First-principles data

In2AlAs3 in Imm2 by AM05 -> unit cell volume (12 atoms) 319.9 Å³
Mg6Ga2Ge in P-62m by DFT-r2SCAN -> unit cell volume 181.6 Å³, number of atoms in the cell 9
W4S7Se in Cm by PBE+D3(BJ) -> unit cell volume 425.4 Å³, number of formula units Z 2
Be7SiN6 in Pmn21 by DFT-r2SCAN -> unit cell volume (28 atoms) 202.4 Å³
BaSrIn4O8 in Pm by MACE-MPA-0 (machine-learned potential) -> unit cell volume 221.1 Å³, number of atoms in the cell 14
LaCuTa2O7Br in P4/mmm by DFT-r2SCAN -> volume of the unit cell (12 atoms) 177.4 Å³
Zr3InN4 in Pm-3m by DFT-r2SCAN -> unit cell volume (8 atoms) 98.90 Å³
lanthanum scandate (LaScO3) in I4/mcm by SevenNet-0+D3(BJ) (machine-learned potential) -> unit-cell volume 262.7 Å³, number of atoms in the cell 20
Cd3HgS2Se2 in R3m by DFT (LDA) -> volume of the unit cell (hexagonal axes) 625.7 Å³, number of atoms in the cell 24
WCu4Al3 in P4/mmm by PET-OMat-S (machine-learned potential) -> volume of the conventional unit cell (Z = 1) 106.5 Å³, volume per atom 13.32 Å³
Ge3Hf3N8 in Pm by WC -> volume of the unit cell 200.8 Å³, number of formula units Z 1, volume per atom 14.34 Å³
Sc2In2N3 in P4/mmm by DFT-r2SCAN -> cell volume V 100.2 Å³, number of formula units Z 1
Li2TaO3 in C2/c by DFT-r2SCAN -> unit cell volume (24 atoms) 217.4 Å³
zinc-blende boron phosphide in F-43m by PBEsol+D3(BJ) -> conventional cell volume 90.49 Å³, number of atoms in the cell 8
W3Ru2Ni in P4/mmm by DFT-HSE06 -> conventional cell volume 84.47 Å³, number of formula units Z 1
vanadium phosphide (VP) in I4_1md by DFT-HSE06 -> volume of the unit cell 102.1 Å³, number of atoms in the cell 8
Ti2In in Cmcm by r2SCAN+SOC -> cell volume V 220.5 Å³, number of formula units Z 4
CoZrN2Cl in F222 by DFT-PBEsol -> unit cell volume 292.6 Å³, number of atoms in the cell 20
GeIr2O5 in Pm by DFT-r2SCAN -> unit cell volume (80 atoms) 856.8 Å³
Ba2CuSi2O7 in P-42_1m by r2SCAN0 -> volume of the unit cell 361.8 Å³, number of formula units Z 2
CaTi2O5 in C2/m by DFT-r2SCAN -> unit cell volume (32 atoms) 360.6 Å³, volume per atom 11.27 Å³
Na4Ni3Pd3 in Cm by SOGGA -> cell volume 366.8 Å³, number of atoms in the cell 20
MnAl4 in I4/m by DFT-r2SCAN -> unit cell volume 148.3 Å³, number of formula units Z 2
CsPbCO3F in P-6m2 by DFT-r2SCAN -> volume of the conventional unit cell 126.5 Å³, number of formula units Z 1